Computed values

At the PBEsol level, Ca7Pb6La2Ge6Si3O34 (P-6) (temperature: 300) shows a phonon thermal conductivity κph in the best heat-conducting direction at 300 K (Boltzmann transport, PBEsol functional) of 1.05 W m⁻¹ K⁻¹, a κl,avg (300 K, isotopically pure, BTE, PBEsol) of 0.94 W m⁻¹ K⁻¹, a proportion of heat-carrying phonon scattering caused by 4-phonon interactions at 300 K (Peierls-Boltzmann equation, DFT-PBEsol) of 11.6 %, a thermal-conductivity-weighted median phonon mean free path Λ50 at 300 K (Boltzmann transport, PBEsol) of 33.1 nm, a lattice thermal conductivity along the a axis at 300 K from the Boltzmann transport equation with the PBEsol functional of 0.88 W m⁻¹ K⁻¹ and a b-axis lattice thermal conductivity κ_lat at 300 K (PBEsol, phonon BTE) of 0.88 W m⁻¹ K⁻¹.